DFT results

We ran r2SCAN on Ba2PdOsO6 (C2/m) and found that its Ba 5d partial density of states at the Fermi level per eV per Ba atom is 0.013, its Pd 4d partial density of states at the Fermi level per eV per Pd atom is 0.040, its Os 5d partial density of states at the Fermi level per eV per Os atom is 0.24 and its O 2p partial density of states at the Fermi level per eV per O atom is 0.041.
When Cu4Au4Al3 (I4/mmm) is calculated with r2SCAN (remark: metallic, and in good metals electrons carry most of the heat), the K/G is 4.23, the longitudinal wave speed c_L is 4.09 km/s, the shear sound velocity is 1.74 km/s, the average acoustic velocity is 1.96 km/s, the characteristic Debye temperature Θ is 240 K and the amorphous limit of the lattice thermal conductivity is 0.71 W/m-K.